DFT results

compound; space group; theory; result
orthorhombic Nb3Ta2C2N3; Amm2; LDA; "cell volume 214.8 Å³; number of atoms in the cell 20; volume per atom 10.74 Å³"
orthorhombic Al3TlTe5; Cmc2_1; r²SCAN+rVV10; cell volume (36 atoms) 1251 Å³
tetragonal Sn2Ba4F; I4/mmm; r2SCAN; cell volume (14 atoms) 540.7 Å³
tetragonal Zn3AuSr4; P4/mmm; r2SCAN; "cell volume 230.6 Å³; number of formula units Z 1"
tetragonal InAgZn; P4/nmm; PET-OMat-S (machine-learned potential); cell volume (6 atoms) 118.3 Å³
elpasolite Rb2KGaF6; Fm-3m; PBE; "cell volume 720.4 Å³; number of atoms in the cell 40"
cubic Ir3Lu; Pm-3m; PBE; cell volume (Z = 1) 64.88 Å³
monoclinic SnGeTe2; Cm; revPBE; "cell volume 261.8 Å³; number of formula units Z 2"